- La3Y3Al2C2 [Fmmm]: LAK (remark: doubtful: it includes the strain energy of another functional's geometry) E_mix (ref. Y₃AlC and La₃AlC, both Pm3̄m) 43.14 meV/atom